Within r²SCAN+rVV10, TiNbTe4 (P3m1) is found to have a net magnetization of 0.16 μ_B/atom.